First-principles data

monoclinic LaYbH2O4 (Pm), (100) plane strained biaxially by -2.4%
functional: RS-DDH
remark: 4f levels left out
computed band gap: 6.30 eV